PET-OMat-S (machine-learned potential) run on ferroelectric orthorhombic ZrO2 finished: volume of the unit cell (Z = 4) = 139.2 Å³
PET-OMat-S (machine-learned potential) run on InAlPAs in Pmc2_1 finished: volume of the unit cell = 198.5 Å³, number of formula units Z = 2, volume per atom = 24.81 Å³